formula & space group & case & experimental value & functional & remark & result \\
\hline
K2H2S & I4/mmm, #139 & - & - & r2SCAN shifted to the HSE06 gap & - & refractive index at 589 nm (across c) 1.77; refractive index at 589 nm (along c) 1.91 \\
Cd2NiO4H2 & R-3m, #166 & - & - & r2SCAN & - & gain of a spin spiral over the lowest collinear order 0.6 meV per magnetic atom; twist of the spin spiral 298 ° per nm; period of the spin spiral 12 Å; angle from collinear of the spiral's nearest spins that turn 82 ° \\
SnGeO4 & Cmmm, #65 & missing O atom (VO), on the 4i (0, 0.32, 0) site & - & DD-RSH-CAM & further charges may be stable & transition level above valence band (+2/0) 3.84 eV; transition level below conduction band (+2/0) 0.43 eV \\
CoNb2 & P-3m1, #164 & (0001) biaxial strain, ε∥ = -3%, ε⊥ = 0 & - & r2SCAN & - & net moment 0.4 μB per atom \\
WZn2MgN4 & I-42m, #121 & Au substitutional on Mg (AuMg), sublattice concentration 1/5 & - & EV93 & - & calculated widest gap near the Fermi level 1.572 eV; calculated gap between filled and empty levels 0.177 eV \\
Pb3(PO4)2 & C2/c & - & refractive index 1.97 & r2SCAN shifted to the HSE06 gap & - & refractive index at long wavelengths 1.94; electronic permittivity 3.75; refractive index at 589 nm 1.98; birefringence at long wavelengths 0.033; birefringence at 589 nm 0.037; Abbe number 33 \\
Ca3Nb4O12F2 & C2/c & - & - & r2SCAN & - & shear modulus 54 GPa; Young's modulus 139 GPa \\
Nb3TaHf2C6 & P-3m1, #164 & neutral missing C atom (VC) (next to 6 Nb), pure-element reservoirs, 48-atom supercell & - & PET-OMAD-S (machine-learned potential) & - & defect formation energy 0.1 eV \\